Simulation summary

compound	symmetry	theory	result
SrY2BiSe6	P1	r2SCAN	unit cell volume (80 atoms) 2478 Å³; volume per atom 30.97 Å³
rock-salt CaSe	-	r2SCAN	unit cell volume 210.0 Å³; number of atoms in the cell 8
Pb<sub>2</sub>PtO<sub>6</sub>	Pnnm	r2SCAN	unit cell volume (18 atoms) 273.6 Å³
La<sub>2</sub>FeGaO<sub>6</sub>	P2<sub>1</sub>/c	r2SCAN+U	unit cell volume (20 atoms) 241.2 Å³
BaSrTiF<sub>6</sub>	C2/m	r2SCAN+U	unit cell volume (36 atoms) 559.8 Å³
CdCrSe2	R3m	SevenNet-0 (machine-learned potential)	unit cell volume (hexagonal axes) 325.7 Å³; number of formula units Z 3
CrCo<sub>5</sub>	Amm2	r2SCAN	unit cell volume (Z = 2) 130.3 Å³
ScNbO4	I41/a	HSE06	unit cell volume (Z = 4) 260.8 Å³; volume per atom 10.87 Å³
LaRhIn<sub>2</sub>	Cmcm	r2SCAN	unit cell volume (16 atoms) 371.6 Å³
Na3BiNp2Se6	C2/m	r2SCAN+rVV10	unit cell volume 639.4 Å³; number of formula units Z 2
Ti2VSn	P4/mmm	PET-OMat-S (machine-learned potential)	unit cell volume 68.70 Å³; number of formula units Z 1
NaZnAl<sub>2</sub>N<sub>3</sub>	Pmn2<sub>1</sub>	r2SCAN	unit cell volume (Z = 10) 831.6 Å³; volume per atom 11.88 Å³
SrVFeP<sub>2</sub>	I-4m2	PBEsol	unit cell volume 170.3 Å³; number of atoms in the cell 10
Zn<sub>2</sub>SiTe<sub>4</sub>	I-42m	HSE06	unit cell volume (14 atoms) 432.2 Å³
Zn<sub>2</sub>BiSbN<sub>4</sub>	I-4m2	PBE+D3(BJ)	unit cell volume (16 atoms) 197.7 Å³
MoCr<sub>2</sub>	Fd-3m	r2SCAN	unit cell volume 310.1 Å³; number of atoms in the cell 24; volume per atom 12.92 Å³
B1 LiCl	-	LDA	unit cell volume 123.9 Å³; number of atoms in the cell 8
Al2PoTe2	Imm2	PBEsol	unit cell volume (Z = 2) 320.7 Å³
Tl<sub>2</sub>CuVSe<sub>4</sub>	Fddd	r2SCAN+rVV10	unit cell volume (64 atoms) 1686 Å³; volume per atom 26.35 Å³
TeSeO<sub>4</sub>	Pmc2<sub>1</sub>	r2SCAN+D3(BJ)	unit cell volume 176.8 Å³; number of formula units Z 2
Al<sub>3</sub>GaNPAs<sub>2</sub>	Cm	r2SCAN	unit cell volume (Z = 2) 295.5 Å³
La4Pb3	I-43d	PBEsol	unit cell volume (Z = 4) 930.8 Å³; volume per atom 33.24 Å³
Zr<sub>3</sub>TiCo<sub>4</sub>Ge<sub>4</sub>	Pm	PBEsol	unit cell volume 175.8 Å³; number of formula units Z 1
calcium scandium ruthenium oxide (Ca2ScRuO6)	P21/c, #14	r2SCAN	unit cell volume 236.6 Å³; number of formula units Z 2; volume per atom 11.83 Å³
Co2CuGe3	Pnma	r2SCAN	unit cell volume 324.2 Å³; number of formula units Z 4
Si<sub>2</sub>Se<sub>3</sub>S	Cm	PET-OMAD-S+D3(BJ) (machine-learned potential)	unit cell volume 290.1 Å³; number of formula units Z 2
TaPd7	I4/mmm	PET-OMat-S (machine-learned potential)	unit cell volume 247.5 Å³; number of formula units Z 2
Li<sub>2</sub>YBiTe<sub>4</sub>	P2/m	PET-OMAD-S (machine-learned potential)	unit cell volume 224.3 Å³; number of formula units Z 1
BeGeW<sub>2</sub>Te<sub>6</sub>	P-1	r2SCAN+rVV10	unit cell volume (Z = 6) 1630 Å³
BaYO(BO3)	Pnma, #62	HSE06	unit cell volume (28 atoms) 417.5 Å³
NaHgH<sub>3</sub>	Pm-3m	WC	unit cell volume 60.68 Å³; number of atoms in the cell 5; volume per atom 12.14 Å³
Ni<sub>11</sub>Si<sub>5</sub>	Pm-3m	HISS	unit cell volume (Z = 1) 166.0 Å³